CuAlGeS4 (space group I-4, tetragonal) / r2SCAN meta-GGA / maximum phonon frequency: 468 cm⁻¹ / highest long-wavelength LO phonon frequency ω_LO: 468 cm⁻¹ / DOS-weighted average phonon frequency ω_av: 246 cm⁻¹ / Debye temperature from the first moment of the phonon density of states: 471 K / largest phonon band gap: 37 cm⁻¹ / vibrational zero-point energy: 45.7 meV per atom
Rb2Ti6O13 (rubidium hexatitanate) (space group C2/m, monoclinic) / r2SCAN meta-GGA / E_f: -3.19 eV/atom